Calculations on Ag₃GeS₄ (space group #121) with r2SCAN yield an energy above hull of 32 meV/atom, a cohesive energy of 3.26 eV/atom, a states at Fermi level of 0.95 per eV per atom, an unenhanced Sommerfeld coefficient of 17.92 mJ/(mol K²) and a density of 4.87 g/cm³.

Calculations on Zr₅C₃N₂ (space group #166) with r2SCAN yield an energy above hull of 8 meV/atom, a cohesive energy of 7.52 eV/atom, a states at Fermi level of 0.21 per eV per atom, an unenhanced Sommerfeld coefficient of 4.8 mJ/(mol K²) and a density of 6.81 g/cm³.

With r2SCAN, we obtain for LaCu₄P₃ (space group #123) an energy above hull of 10 meV/atom, a cohesive energy of 4.27 eV/atom, a states at Fermi level of 0.36 per eV per atom, an unenhanced Sommerfeld coefficient of 6.72 mJ/(mol K²) and a density of 6.39 g/cm³.

With r2SCAN, we obtain for ordered Ta₂.₅Nb₀.₅Pt (space group #115) an energy above hull of 0.0 meV/atom, a cohesive energy of 7.66 eV/atom, a states at Fermi level of 1.12 per eV per atom, an unenhanced Sommerfeld coefficient of 10.60 mJ/(mol K²), a density of 16.72 g/cm³ and a formation energy with spin-orbit coupling of -0.478 eV/atom.

With r2SCAN, we obtain for Ba₃Bi₂InO₉ (space group #164) an energy above hull of 0.0 meV/atom, a cohesive energy of 4.67 eV/atom, a states at Fermi level of 0.06 per eV per atom, an unenhanced Sommerfeld coefficient of 2.0 mJ/(mol K²), a density of 7.70 g/cm³ and a formation energy with spin-orbit coupling of -2.026 eV/atom.

Calculations on Zr3Pd4Ge2Si2 (space group Immm) with r2SCAN yield an energy above hull of 15 meV/atom, a cohesive energy of 5.49 eV/atom, a states at Fermi level of 0.15 per eV per atom, an unenhanced Sommerfeld coefficient of 3.8 mJ/(mol K²) and a density of 8.23 g/cm³.

With r2SCAN, we obtain for LiSrPu₂N₄ (space group #63) an energy above hull of 0.0 meV/atom, a cohesive energy of 4.85 eV/atom, a states at Fermi level of 0.20 per eV per atom, an unenhanced Sommerfeld coefficient of 3.84 mJ/(mol K²), a density of 9.27 g/cm³ and a formation energy with spin-orbit coupling of -1.271 eV/atom.

Calculations on Y6GaSb2 (space group P-62m) with r2SCAN+rVV10 yield an energy above hull of 0.0 meV/atom, a cohesive energy of 4.72 eV/atom, a states at Fermi level of 0.76 per eV per atom, an unenhanced Sommerfeld coefficient of 16.02 mJ/(mol K²), a density of 5.65 g/cm³ and a formation energy with spin-orbit coupling of -0.867 eV/atom.

Calculations on CaCoTa₂N₄ (space group #63) with r2SCAN yield an energy above hull of 126 meV/atom, a cohesive energy of 6.33 eV/atom, a states at Fermi level of 0.06 per eV per atom, an unenhanced Sommerfeld coefficient of 1.04 mJ/(mol K²), a density of 9.64 g/cm³ and a formation energy with spin-orbit coupling of -1.088 eV/atom.

With r2SCAN, we obtain for Ti₂WFe₅B₂ (space group #127) an energy above hull of 161 meV/atom, a cohesive energy of 5.54 eV/atom, a states at Fermi level of 0.08 per eV per atom, an unenhanced Sommerfeld coefficient of 1.8 mJ/(mol K²), a density of 8.99 g/cm³ and a formation energy with spin-orbit coupling of -0.238 eV/atom.

With r2SCAN+rVV10, we obtain for Sr₄La₂Sb₃O₂ (space group #139) an energy above hull of 61 meV/atom, a cohesive energy of 4.73 eV/atom, a states at Fermi level of 0.37 per eV per atom, an unenhanced Sommerfeld coefficient of 9.7 mJ/(mol K²), a density of 5.33 g/cm³ and a formation energy with spin-orbit coupling of -1.976 eV/atom.

Calculations on SrScBi (space group I4/mmm) with r2SCAN+rVV10 yield an energy above hull of 25 meV/atom, a cohesive energy of 3.73 eV/atom, a states at Fermi level of 0.66 per eV per atom, an unenhanced Sommerfeld coefficient of 4.65 mJ/(mol K²), a density of 6.02 g/cm³ and a formation energy with spin-orbit coupling of -0.806 eV/atom.

With r2SCAN, we obtain for Ta₂GaC (space group #166) an energy above hull of 108 meV/atom, a cohesive energy of 7.06 eV/atom, a states at Fermi level of 0.45 per eV per atom, an unenhanced Sommerfeld coefficient of 4.20 mJ/(mol K²), a density of 12.82 g/cm³ and a formation energy with spin-orbit coupling of -0.471 eV/atom. In experiments on Ta2GaC (P63/mmc), the density is 13.05 g/cm³ (theoretical density from lattice parameters).

With r2SCAN+rVV10, we obtain for Ac₂Rh (space group #166) an energy above hull of 0.0 meV/atom, a cohesive energy of 5.06 eV/atom, a states at Fermi level of 0.77 per eV per atom, an unenhanced Sommerfeld coefficient of 5.46 mJ/(mol K²), a density of 8.54 g/cm³ and a formation energy with spin-orbit coupling of -0.558 eV/atom.

Calculations on Mg2NiCuGe2 (space group Ibam) with r2SCAN yield an energy above hull of 21 meV/atom, a cohesive energy of 3.55 eV/atom, a states at Fermi level of 0.44 per eV per atom, an unenhanced Sommerfeld coefficient of 6.18 mJ/(mol K²) and a density of 5.48 g/cm³.

Calculations on MgZr₂N (space group #160) with r2SCAN yield an energy above hull of 74 meV/atom, a cohesive energy of 5.43 eV/atom, a states at Fermi level of 0.56 per eV per atom, an unenhanced Sommerfeld coefficient of 5.32 mJ/(mol K²) and a density of 5.05 g/cm³.

With r2SCAN+rVV10, we obtain for Sr₂BiS₄ (space group #55) an energy above hull of 104 meV/atom, a cohesive energy of 4.18 eV/atom, a states at Fermi level of 0.53 per eV per atom, an unenhanced Sommerfeld coefficient of 8.82 mJ/(mol K²), a density of 4.62 g/cm³ and a formation energy with spin-orbit coupling of -1.451 eV/atom.

With r2SCAN, we obtain for NaCuUSe₄ (space group #11) an energy above hull of 57 meV/atom, a cohesive energy of 3.97 eV/atom, a states at Fermi level of 0.14 per eV per atom, an unenhanced Sommerfeld coefficient of 2.31 mJ/(mol K²), a density of 6.32 g/cm³ and a formation energy with spin-orbit coupling of -1.036 eV/atom.

With r2SCAN, we obtain for TiIr4Ga3 (space group Pmma) an energy above hull of 55 meV/atom, a cohesive energy of 5.83 eV/atom, a states at Fermi level of 0.40 per eV per atom, an unenhanced Sommerfeld coefficient of 7.60 mJ/(mol K²), a density of 15.08 g/cm³ and a formation energy with spin-orbit coupling of -0.593 eV/atom.

With r2SCAN, we obtain for Ti₄AuGeN₂ (space group #187) an energy above hull of 53 meV/atom, a cohesive energy of 5.71 eV/atom, a states at Fermi level of 0.43 per eV per atom, an unenhanced Sommerfeld coefficient of 8.00 mJ/(mol K²), a density of 7.79 g/cm³ and a formation energy with spin-orbit coupling of -1.271 eV/atom.

With r2SCAN, we obtain for La3Ga8Al3 (space group Immm) an energy above hull of 44 meV/atom, a cohesive energy of 3.78 eV/atom, a states at Fermi level of 0.27 per eV per atom, an unenhanced Sommerfeld coefficient of 9.1 mJ/(mol K²) and a density of 6.16 g/cm³.

Calculations on Mg15Ga (space group P-6m2) with r2SCAN yield an energy above hull of 18 meV/atom, a cohesive energy of 1.79 eV/atom, a states at Fermi level of 0.36 per eV per atom, an unenhanced Sommerfeld coefficient of 13.6 mJ/(mol K²) and a density of 2.05 g/cm³.

Calculations on CsCd₄As₃ (space group #166) with r2SCAN+rVV10 yield an energy above hull of 16 meV/atom, a cohesive energy of 2.25 eV/atom, a states at Fermi level of 0.013 per eV per atom, an unenhanced Sommerfeld coefficient of 0.24 mJ/(mol K²) and a density of 6.05 g/cm³.

Calculations on Sr3Ca3Pd4 (space group Amm2) with r2SCAN yield an energy above hull of 64 meV/atom, a cohesive energy of 3.32 eV/atom, a states at Fermi level of 0.26 per eV per atom, an unenhanced Sommerfeld coefficient of 6.1 mJ/(mol K²) and a density of 4.87 g/cm³.